First-principles data

SnSi9 (space group Imm2) was studied in DFT (PBEsol), where its volume equals 21.2 Å³ per atom.

RbIBrCl (space group P2_1/m) was studied in r2SCAN+rVV10, where its volume equals 36.4 Å³ per atom.